* Li12Pa3IrSe16 (space group P1): r²SCAN unit cell volume 686.4 Å³, number of formula units Z 1
* ZrTaBSn (space group #156): PBEsol cell volume 275.5 Å³, number of formula units Z 4, volume per atom 17.22 Å³
* cadmium metastannate (CdSnO3) (space group #11): PBEsol cell volume V (Z = 2) 150.0 Å³
* Zr2MoCN (space group #5): HSE06 unit cell volume 267.6 Å³, number of atoms in the cell 20
* Sc2HfTiRu2Co2 (space group #99): PBEsol unit cell volume 119.5 Å³, number of formula units Z 1
* InGa2P3 (space group I-4m2): PBEsol volume of the unit cell 261.1 Å³, number of atoms in the cell 12, volume per atom 21.76 Å³
* K4TlAt5 (space group #139): r²SCAN+rVV10 cell volume 915.0 Å³, number of formula units Z 2
* RbK2PtO4 (space group #119): MACE-MPA-0 (machine-learned potential) cell volume (16 atoms) 319.4 Å³, volume per atom 19.96 Å³
* In3BN3P (space group #156): LDA unit cell volume (8 atoms) 113.9 Å³
* SrCaLa (space group #164): r²SCAN cell volume (6 atoms) 272.8 Å³
* AlF3 (space group P6322): r²SCAN unit cell volume 77.60 Å³, number of atoms in the cell 8
* MgIrAgIn (space group P-42m): r²SCAN cell volume (16 atoms) 273.0 Å³, volume per atom 17.06 Å³